compound; symmetry; theory; DOS(EF) [per eV per atom]
Pd3Cu2As; Cmmm; r²SCAN; 0.44
PuZn2P2; P-3m1, #164; r²SCAN; 0.19
Y2CoZn; Amm2, #38; r²SCAN; 0.65
Rh2AgB; P-3m1, #164; r²SCAN; 0.45
chromium diboride; P63/mmc, #194; r²SCAN; 0.29
Co2Ge3; C2/c, #15; r²SCAN; 0.32
Mg15Fe; P-6m2, #187; r²SCAN; 0.47
CaIr4In2Sn4; I-42m; r²SCAN; 0.058
Sr2CuRhO6; I4/m, #87; r²SCAN; 0.20
LiCa2Pt4Ge3; P-4m2, #115; r²SCAN; 0.51
Ba3Ga8; Immm; r²SCAN; 0.37
Ba12P6N; R-3, #148; r²SCAN+rVV10; 0.39
FeRh3Ga2; P4/mmm, #123; r²SCAN; 0.37
ScZrCd6; P-6m2; r²SCAN; 0.40
MgRh6Bi4; P-6m2, #187; r²SCAN; 0.56
BaMg6Cd2; P4/mmm, #123; r²SCAN; 0.43
Eu2PdZn; Pmc21, #26; r²SCAN; 0.64
Y2Zn2Al3; Cmcm, #63; r²SCAN; 0.32
LaMn6Al6; Imm2; r²SCAN; 0.53
Sc2Ni2Ge; C2/c; r²SCAN; 0.59
Pd5Sb; Cmmm, #65; r²SCAN; 0.54
Mg5Hf; P4/mmm; r²SCAN; 0.41
Ca4RhIn; C2/c, #15; r²SCAN; 0.41
Sc2TaC3; C2/m; r²SCAN; 0.40
Tl3Cr2SbSe6; C2/m, #12; r²SCAN+rVV10; 0.081
Ca2BiSb2; P4/mbm, #127; r²SCAN+rVV10; 0.53
HfCrSb4; Cm, #8; r²SCAN; 0.48
SrPd2SbAs; P4/nmm, #129; r²SCAN; 0.44
La3Pd; Cmcm, #63; r²SCAN; 1.24
ScPdZn4; F-43m, #216; r²SCAN; 0.74
Pt2RhS6; C2/m, #12; r²SCAN+rVV10; 0.36
Ni5Rh4Zn; C2/m, #12; r²SCAN; 1.03